Simulation summary

Formula; Space group; Method; Result
β-gallium monosulfide; -; HSE06+D3; "conventional cell volume 175.4 Å³; number of formula units Z 4"
CoNiTe2; P-3m1, trigonal; CHGNet 0.3.0 (machine-learned potential); "volume of the unit cell 72.33 Å³; number of formula units Z 1"